First-principles data

When CuGaSe2 [P63/mmc] is calculated with PBEsol, the unit cell volume is 180.0 Å³ and the number of formula units Z is 2. We ran r2SCAN on CeCuSb2 [P4/nmm, no. 129] and found that its volume of the conventional unit cell (8 atoms) is 194.2 Å³ and its volume per atom is 24.28 Å³. When WMoAuAl5 [Pmm2] is calculated with r2SCAN+D3(BJ)+SOC, the volume of the unit cell (8 atoms) is 118.7 Å³. We ran r2SCAN+rVV10 on Ge3TeSe2 [P3m1, no. 156] and found that its volume of the unit cell is 145.4 Å³, its number of atoms in the cell is 6 and its volume per atom is 24.24 Å³. We ran r2SCAN on Mg2PdAl [P4/mmm, no. 123] and found that its unit cell volume (Z = 1) is 67.24 Å³ and its volume per atom is 16.81 Å³. When Sc2Ir2Al [Immm, no. 71] is calculated with HSE06, the conventional cell volume is 176.3 Å³, the number of formula units Z is 2 and the volume per atom is 17.63 Å³. When Ti3Ru [Fm-3m, no. 225] is calculated with r2SCAN-L (remark: doubtful: the cells may be in different spin or electronic states, so their differences needn't come from the stated change), the cell volume (Z = 4) is 248.6 Å³ and the volume per atom is 15.54 Å³. When ordered AlAs0.5P0.5 [P-4m2, no. 115] is calculated with HSE06, the unit cell volume (4 atoms) is 86.72 Å³. When Mg10AlIn3 [Cm, no. 8] is calculated with PET-MAD-S 1.6 (machine-learned potential), the unit cell volume is 628.3 Å³ and the number of formula units Z is 2. When Zn2AsI [I-42d, no. 122] is calculated with r2SCAN, the unit-cell volume (Z = 4) is 436.8 Å³. We ran PET-OMAD-S (machine-learned potential) on MgZn3S3Se [Cm] and found that its unit cell volume is 332.6 Å³ and its number of atoms in the cell is 16. We ran r2SCAN on Zn2GeS4 [I-42m, no. 121] and found that its unit cell volume is 297.2 Å³ and its number of atoms in the cell is 14. When MgNbFeNi [F-43m, no. 216] is calculated with BEEF-vdW, the unit cell volume (16 atoms) is 225.0 Å³. When Ca2ZrTiN4 [P4mm, no. 99] is calculated with vdW-DF-cx, the unit cell volume is 116.0 Å³ and the number of formula units Z is 1. When ordered Hf0.5Ti0.5Si2 [P2/c, no. 13] is calculated with PBEsol, the unit cell volume (12 atoms) is 177.6 Å³. When Sb2InGaSe4Te2 [Cm, no. 8] is calculated with LDA, the unit-cell volume is 516.4 Å³, the number of formula units Z is 2 and the volume per atom is 25.82 Å³.